With r2SCAN, we obtain for La2RuAgC [P4/mmm, no. 123] an ε2 at 3 eV excluding the intraband (Drude) term of 8.0 and an ε2 at 5 eV excluding the intraband (Drude) term of 6.9. Calculations on O migration by the vacancy mechanism in Ga3AlO6 [R-3] (charge: -2, path: the easiest) with HSE06 on a learned potential's paths yield an activation energy for migration of 1.38 eV. With r2SCAN, we obtain for BaMg3Ga [P21/m, no. 11] a N(EF) of 0.54 per eV per atom. With HSE06, we obtain for LiBa2Cu3O6 [Fmmm, no. 69] a calculated band gap of 2.04 eV. With HSE06 with spin–orbit coupling, we obtain for the Zn0.9375Hg0.0625Se/gallium arsenide heterojunction, pseudomorphic on GaAs(110) (remark: this method failed a lab check: barrier for electrons) a ΔEc (GaAs relative to Zn0.9375Hg0.0625Se) of 0.047 eV. Calculations on BaNd2CoS5 [I4/mcm, no. 140] (at T = 300 K) with r2SCAN yield an ω at 50% κph accumulation (100 nm grains) of 50 1/cm and an ω at 90% κph accumulation (100 nm grains) of 152 1/cm. Calculations on an Al substitutional on Si (Al_Si) in beta-WSi2 (optimal growth conditions for forming the defect) with r2SCAN with HSE06 band edges (remark: Its formation energy is below zero at every Fermi level, so either the crystal takes up this defect in bulk, or a competing phase that would limit it isn't listed) yield an energy of defect formation with the Fermi level at the gap centre of -0.62 eV. Calculations on MoCrPd6 [P4/mmm] with r2SCAN yield a maximum sphere-projected spin moment of 3.57 Bohr magnetons. With r2SCAN with HSE06 band edges, we obtain for H at an interstitial site (H_i) in hafnon (HfSiO4) an E(+/-) - E_VBM of 4.61 eV and an E_CBM - E(+/-) of 2.64 eV. Calculations on Sc3WO7 [C2221, no. 20] with r2SCAN yield an E_f of -3.26 eV atom⁻¹. Calculations on RaSm2Mn2O7 [I4/mmm, no. 139] with HSE06 (remark: 4f levels left out) yield a calculated band gap of 0.00 eV. Calculations on LiAgB2S4 [I-4, no. 82] (shear strain of +2.25% between the [110] and [001] directions) with PET-MAD-S 1.6+D3(BJ) (machine-learned potential) yield an E_strain of 1.115 meV/atom and a shear stress τ of 1.031 GPa. Calculations on Sc5Bi4Se [I4/mmm] with PBEsol with spin–orbit coupling yield a superconducting gap Δ of 0.020 meV, a relative spread of the superconducting gap of 490 %, a London length λL of 93 nm, a superconducting coherence length of 3200 nm, a phonon-enhanced Sommerfeld coefficient of 11 mJ/(K² mol of formula units) and a total density of states at EF (spin up + spin down) of 0.34 per eV per atom. With r2SCAN+rVV10, we obtain for P-3m1 PtTe2(0001) on P42/mbc PdSe(100) a minimum atom–atom distance between film and substrate of 2.58 Å and a potential step due to the interface dipole of -0.95 eV. Calculations on ordered MgSe0.25Te0.75 [I-42m, no. 121] with PET-OMAD-S (machine-learned potential) yield a lowest zone-center optical phonon frequency (negative if imaginary) of 45.36 1/cm. Calculations on MnPt3O6 [Cmmm, no. 65] with r2SCAN+U yield an atomic volume of 11.4 Å3/atom. With HSE06 with spin–orbit coupling, we obtain for the GaP0.3125As0.6875/Al0.3125Ga0.6875As0.6875P0.3125 heterojunction, pseudomorphic on GaAs(110) a ΔEc (Al0.3125Ga0.6875As0.6875P0.3125 relative to GaP0.3125As0.6875) of 0.236 eV, a ΔEv (GaP0.3125As0.6875 relative to Al0.3125Ga0.6875As0.6875P0.3125) of 0.179 eV, a calculated band gap Eg of GaP0.3125As0.6875 of 1.50 eV and a calculated band gap Eg of Al0.3125Ga0.6875As0.6875P0.3125 of 1.92 eV. With r2SCAN+rVV10, we obtain for a film of cubic potassium chloride (100) on cubic tin telluride (100) a work of separation per unit area of 0.325 J/m², a minimum atom–atom distance between film and substrate of 3.43 Å and a potential step due to the interface dipole of -0.852 eV. Calculations on Zn2(PO4)F [C2/c, no. 15] with r2SCAN yield a F 2p PDOS per atom integrated over occupied states of 5.8 and an occupied F 2p band center relative to the valence band maximum of -3.30 eV. With r2SCAN, we obtain for V5ZnAl4 [P4/mmm, no. 123] a net magnetization of 0.00 μB/atom. Calculations on Sc2S3 [R-3, no. 148] with r2SCAN yield an E_f of -2.17 eV atom⁻¹. Experiment gives Sc2S3 (Fddd) a formation enthalpy of -1171.5 kJ/mol, or -2.4284 eV/atom (298 K). With r2SCAN, we obtain for SrMg2Al2N4 [Cm, no. 8] an electron Fröhlich coupling constant of 1.17, an electron polaron binding energy Ep of 73 meV, a m*_pol (electron) of 0.38 m_e, a hole polaron coupling constant (Froehlich alpha) of 2.40, a polaron binding energy Ep (holes) of 152 meV and a polaron-renormalized hole effective mass of 2.0 m_e. With r2SCAN with spin–orbit coupling, we obtain for hole carriers in Mg3AsN [P4/mbm, no. 127] a thermoelectric power at 900 K and a carrier density of 1e+18 cm⁻³ of 646 uV/K, a thermoelectric power at 900 K and a carrier density of 1e+19 cm⁻³ of 449 uV/K, a thermoelectric power at 900 K and a carrier density of 1e+20 cm⁻³ of 263 uV/K and a thermoelectric power at 900 K and a carrier density of 1e+21 cm⁻³ of 132 uV/K. Calculations on Sc3IrGa2Al3 [P-62m, no. 189] with r2SCAN yield an EFG Vzz (Sc) of 1.49 ×10²¹ V/m², a ηQ(Sc) of 0.21, an unsigned quadrupole coupling constant (QCC) of Sc of 7.92 MHz, a highest NQR transition frequency for Sc of 1.69 MHz, an EFG Vzz (Ga) of -4.52 ×10²¹ V/m² and a ηQ(Ga) of 0.00. Calculations on Co6PdNi [Pmm2, no. 25] with MACE-MPA-0 (machine-learned potential) yield an atomic volume of 11.5 Å3/atom. With r2SCAN, we obtain for ordered LiIn0.5Al0.5Se2 [I-4, no. 82] a density ρ of 3.96 g/cc, an energy relative to the most stable decomposition products of -1 meV/atom and an atomisation energy per atom of 3.57 eV atom⁻¹. With r2SCAN, we obtain for Sc2GeS [R-3m, no. 166] a G-modulus of 51.5 GPa, an elastic modulus (E) of 129 GPa, a Poisson's ratio of 0.25, a density ρ of 4.15 g/cc, a bulk modulus B of 85.4 GPa and a universal elastic anisotropy index of 0.65. With r2SCAN+rVV10, we obtain for Ca3In3SnBi2 [P-62m, no. 189] a mean Bader charge on calcium atoms of 1.39 e, a mean Bader charge on indium atoms of -0.27 e, a mean Bader charge on tin atoms of -0.72 e and a mean Bader charge on bismuth atoms of -1.32 e. With r2SCAN, we obtain for alpha-ThSi2-type LaGe2 a Δω = ω(compressed) − ω0 of the highest Raman-active mode at 1% linear compression of 7.41 1/cm. Calculations on the (101) facet of Rh4Zn2AlSn [P4/mmm, no. 123] (a half-occupied layer of Rh termination above 2 Zn, 2 Rh and AlSn) with r2SCAN yield an electron work function of 4.72 eV. Calculations on CB electrons in GeSb2Te4 [Pbam, no. 55] with HSE06 with spin–orbit coupling yield a peak thermoelectric power factor per relaxation time at 300 K for a thermopower magnitude of 100 μV/K or more of 7.1 ×10¹⁰ W/(m K² s) and a peak thermoelectric power factor per relaxation time at 600 K for a thermopower magnitude of 100 μV/K or more of 25 ×10¹⁰ W/(m K² s). Calculations on amorphous Ge–As–Te–Se (28 at.% Ge, 31 at.% As, 16 at.% Te and 25 at.% Se) with r2SCAN with HSE06's shift (remark: a learned potential made the glass) yield an index of refraction (n) for 1550 nm light of 3.686.